| formula | symmetry | system | method | remark | result |
|---|---|---|---|---|---|
| orthorhombic NiSb2 (010)/tetragonal SrCu2O2 (100) interface | - | - | r2SCAN+rVV10 with HSE06 band edges | this method failed a lab check: a barrier's change between two metals on one substrate | electron barrier 1.55 eV; hole barrier 1.54 eV |
| Pb3Ga3SbSi2O14 | P321 | - | r2SCAN | - | hydrostatic bulk modulus 112 GPa |
| Sr3InAlSn2 | Imm2 | - | r2SCAN | - | bulk modulus 38 GPa |
| L12 TaRh3 | Pm-3m | +2.4% uniaxial strain along [001], other dimensions held | PET-OMAD-S (machine-learned potential) | - | lowest optical phonon at the zone centre (negative if imaginary) 116.7 cm⁻¹ |
| KZn2AlS4 | I-42m | - | HSE06 | - | theoretical band gap 2.88 eV |
| Ca11La3Sm2O14 | P4mm | - | r2SCAN0 | 4f moments left out | largest atomic moment 0.14 μB; magnetisation 0.03 T |
| AgZn2AlTe4 | I-42m | free carriers (electrons) | r2SCAN + SOC | - | Seebeck coefficient at 300 K (doping 1e+18 per cm³) -238 μV/K; Seebeck coefficient at 300 K (doping 1e+19 per cm³) -86 μV/K; Seebeck coefficient at 300 K (doping 1e+20 per cm³) -55 μV/K |
| K2TeI2Br2 | P42/mnm | - | PET-OMAD-S (machine-learned potential) | - | volume 38.2 Å³ per atom |
| Zn6SeTe5 | Pmm2 | lithium substituting for zinc (site 1 of 4), 1 out of 12 | r2SCAN | - | theoretical widest gap near the Fermi level 1.602 eV; theoretical gap between filled and empty levels 0.000 eV |
| NbFe6Al6 | Immm | - | r2SCAN | - | density 5.62 g/cm³ |
| Ti3MnNi2Ga3 | P-62m | - | r2SCAN + SOC | - | magnetic anisotropy energy -0.020 meV per magnetic atom; spin magnetisation 0.06 T |
| ReBe22 | Fd-3m | - | r2SCAN | metallic, and in good metals electrons carry most of the heat | bulk over shear modulus 0.86; longitudinal sound speed 10.3 km/s; transverse sound speed 6.96 km/s; mean sound speed 7.60 km/s; Debye temperature 1120 K; minimum lattice thermal conductivity 3.3 W/(m K) |